In₃GaSbAs₃ [Pm, No. 6] by DFT-HSE06 → unit cell volume 239.7 Å³, number of atoms in the cell 8
BiSnSe2 [R-3m] by r2SCAN+rVV10 → unit cell volume (hexagonal axes) 324.8 Å³, number of atoms in the cell 12, volume per atom 27.07 Å³